Calculations on MgZn3O4 in Pmn2_1 with DFT (r2SCAN) yield a total spin moment of 0.00 μB per formula unit.
Calculations on YBiCoO6 in P4/nmm with r2SCAN+U+rVV10 yield a magnetic moment of 1.37 μB/formula unit.
With AM05, we obtain for Li4Co in I4/m (remark: another spin order may be lower) a total magnetic moment per formula unit of 1.33 μ_B.
Calculations on GdCrS3 in Pnma with DFT (PBE) yield a net magnetic moment of 0.00 μB/formula unit.
Calculations on Nb2S2F in I4/mmm with DFT (PBE) yield a total spin moment per formula unit of 0.00 μB.
With DFT (PBEsol), we obtain for Sr6Ni in Pnma a magnetic moment of 0.00 μB per formula unit.
With DFT (r2SCAN), we obtain for hexagonal LiZnSb in P63mc a total magnetic moment of 0.00 μB/formula unit.
Calculations on Ca3Fe4TiO12 in Cm with DFT (r2SCAN) (remark: the magnetic order is undecided) yield a net moment of 0.00 μB/formula unit.
With DFT (PBEsol), we obtain for GeV2C2Sn in P3m1 (remark: doubtful: the cells may be in different spin or electronic states, so their differences needn't come from the stated change; another spin order may be lower) a magnetic moment of 1.31 μB/formula unit.
With r2SCAN+rVV10, we obtain for Cr2GeTe6 in P-31m a magnetic moment per formula unit of 0.00 μB.
Calculations on Na2Y7 in P-3m1 with r2SCAN+rVV10 (remark: the magnetic order is undecided) yield a magnetic moment of 2.72 μB per formula unit.
With DFT (PBE), we obtain for SbOF in Pmn21 a magnetic moment per formula unit of 0.00 μB.
Calculations on WNiPt14 in P4/mmm with DFT (r2SCAN) yield a net moment of 0.00 μB/formula unit.
Calculations on ZnAlPS in Pmn2_1 with hybrid DFT (HSE06) yield a total magnetic moment per formula unit of 0.00 μB.
Calculations on KHoO2 in R-3m with DFT (r2SCAN) (remark: 4f moments left out) yield a total magnetic moment per formula unit of 0.00 μB.
With PBE+D3, we obtain for C14 HfMn2 a magnetic moment per formula unit of 1.01 μB.
With DFT (r2SCAN), we obtain for Ti4N3 in Pm-3m a total magnetic moment per formula unit of 1.23 μ_B.
Calculations on WVS4 in P-6m2 with hybrid DFT (HSE06) (remark: another spin order may be lower) yield a magnetic moment per formula unit of 1.00 μB.
With DFT (r2SCAN), we obtain for Cs2Tl2V2O7 in P3m1 a total magnetic moment of 0.00 μB/formula unit.
With r2SCANh, we obtain for KFeSi3O8 in P-1 a total magnetic moment per formula unit of 0.00 μB.
Calculations on Fe2PtNi in C2/m with DFT (PBE) (remark: another spin order may be lower) yield a net moment per formula unit of 6.51 μB.
With r2SCAN+rVV10, we obtain for ZrSe3 in P2_1/m a total magnetic moment per formula unit of 0.00 μ_B.
With r2SCAN+rVV10, we obtain for SCl4 in P2/c a total spin moment of 0.00 μB per formula unit.
Calculations on Cu2TeI in P4mm with r2SCAN+rVV10 yield a net magnetic moment of 0.00 μB/formula unit.